| formula | space group | case | functional | calculated bandgap [eV] |
|---|---|---|---|---|
| BaLaCuSe₂S | Cmcm, #63 | - | HSE06 | 1.97 |
| Ca₂BN₂Br | R-3m, #166 | with the lattice vectors of Ca₂BN₂Cl | HSE06 | 4.20 |
| AlGaV₂O₈ | C2/m, #12 | - | r2SCAN0 | 5.80 |
| CuSiSO2 | Pmc21 | - | rMS-RPBEl | 0.00 |
| 1:2 ordered perovskite barium magnesium niobium oxide | - | - | HSE06 | 4.27 |
| Gd₁₀Si₈O₃ | P6/mmm, #191 | - | r2SCAN | 0.00 |
| K₃AcNp₂S₆ | C2/m, #12 | - | HSE06 | 1.70 |
| TlAg2RhBr6 | R-3 | - | HSE06 | 2.23 |
| LaYRh₂Ge₄ | Immm, #71 | - | r2SCAN | 0.00 |
| Sr₂MgIn₃Al₄ | P-4m2, #115 | - | r2SCAN | 0.00 |